Computed values

F4 Rb1 Sc1 [Pmmn] was studied in r²SCAN+rVV10, where its volume of the unit cell (24 atoms) equals 386.6 Å³.
Ga1 In2 Zr1 [I4/mmm] was studied in HSE06, where its unit cell volume (8 atoms) equals 164.9 Å³.
Within LDA, InSbSeTe2 [R3m] is found to have a volume of the conventional unit cell (hexagonal axes, 15 atoms) of 429.2 Å³.
Within r²SCAN, cubic MoC [Fm-3m] is found to have a cell volume (Z = 4) of 82.88 Å³.
CsPbInBr4Cl2 [C2] was studied in r²SCAN, where its unit cell volume equals 727.8 Å³, its number of formula units Z equals 2 and its volume per atom equals 40.43 Å³.
Within r²SCAN+rVV10+SOC, Ag2 Ba1 Mg1 [R-3m] is found to have a unit cell volume (hexagonal axes) of 336.0 Å³ and a number of formula units Z of 3.
VMnIrZn [F-43m] was studied in r²SCAN, where its unit-cell volume equals 218.2 Å³ and its number of formula units Z equals 4.
Within r²SCAN, Al9 Pt3 Y1 [R32] is found to have a unit cell volume (hexagonal axes, 78 atoms) of 1365 Å³.
Within HSE06, Ge1 O4 Ti1 [P2/c] is found to have a unit cell volume (12 atoms) of 115.3 Å³.
BiSeI [Pnma] was studied in HSEsol, where its unit-cell volume equals 388.7 Å³, its number of formula units Z equals 4 and its volume per atom equals 32.39 Å³.
Within GGA-PBEsol, Ba4 Bi2 Cd1 N2 Sr1 [Cmmm] is found to have a unit cell volume of 594.4 Å³ and a number of atoms in the cell of 20.
Co2 Ge2 Y1 [Fmmm] was studied in HSE06, where its volume of the conventional unit cell (20 atoms) equals 307.7 Å³.
Ag1 F5 K1 [C2/m] was studied in r²SCAN, where its unit cell volume (Z = 2) equals 206.1 Å³.
As1 C2 Zr3 [P63/mmc] was studied in r²SCAN, where its volume of the unit cell equals 183.7 Å³ and its number of atoms in the cell equals 12.
Within r²SCAN, Ga2AlN2As [P3m1] is found to have a cell volume V of 171.7 Å³ and a number of atoms in the cell of 12.
InGaPBi [Cm] was studied in GGA-PBE, where its unit cell volume equals 718.0 Å³ and its number of atoms in the cell equals 24.
Within r²SCAN, Ag4 Dy3 Ge4 [Immm] is found to have a volume of the unit cell (Z = 2) of 438.7 Å³ and a volume per atom of 19.94 Å³.
Within r²SCAN, Ta3GeC [Cmcm] is found to have a cell volume V of 290.6 Å³, a number of formula units Z of 4 and a volume per atom of 14.53 Å³.
Al1 Pd2 [C2/m] was studied in HISS, where its conventional cell volume equals 172.8 Å³, its number of formula units Z equals 4 and its volume per atom equals 14.40 Å³.
Within PET-OMAD-S (machine-learned potential), Cu2 S3 Ti1 [Cc] is found to have a conventional cell volume (24 atoms) of 430.5 Å³ and a volume per atom of 17.94 Å³.
Within r²SCAN+rVV10, Y4Bi3As [Cmmm] is found to have a cell volume (16 atoms) of 470.4 Å³.
Bi1 Ga1 Ir2 Nb2 [I-42d] was studied in PBE0, where its unit-cell volume equals 463.0 Å³, its number of atoms in the cell equals 24 and its volume per atom equals 19.29 Å³.
Al1 Zn1 [P-6m2] was studied in r²SCAN, where its volume of the unit cell (2 atoms) equals 30.92 Å³ and its volume per atom equals 15.46 Å³.
Au4 Ca1 Na1 [F-43m] was studied in r²SCAN, where its volume of the conventional unit cell (Z = 4) equals 493.4 Å³ and its volume per atom equals 20.56 Å³.
Within HSE06, Ce1 O4 Sn1 [P4/mmm] is found to have a conventional cell volume (6 atoms) of 72.15 Å³ and a volume per atom of 12.02 Å³.
Mo1 N6 Zr5 [P-6m2] was studied in PET-OMAD-S (machine-learned potential), where its cell volume V (Z = 1) equals 136.3 Å³.
LiZnInWN4 [Pc] was studied in HSE06, where its conventional cell volume equals 209.9 Å³ and its number of atoms in the cell equals 16.
Nb1 Ni1 Ta1 [Fmmm] was studied in HSE06, where its unit cell volume equals 370.6 Å³ and its number of formula units Z equals 8.
Al3 Lu9 O2 S1 [P-3m1] was studied in GGA-PBEsol, where its volume of the conventional unit cell (Z = 1) equals 304.5 Å³ and its volume per atom equals 20.30 Å³.
Within r²SCAN, S3 Se1 Sn2 Zn2 [R3m] (remark: doubtful: it relaxed to a cell whose proportions differ from the given one's by over 8%) is found to have a cell volume V (hexagonal axes, 24 atoms) of 645.3 Å³ and a volume per atom of 26.89 Å³.
As1 Ge1 Hf1 [P4/nmm] was studied in GGA-PBEsol, where its cell volume equals 108.1 Å³ and its number of formula units Z equals 2.
Np1 O5 Rb3 [P4/mmm] was studied in r²SCAN, where its volume of the unit cell equals 182.0 Å³ and its number of formula units Z equals 1.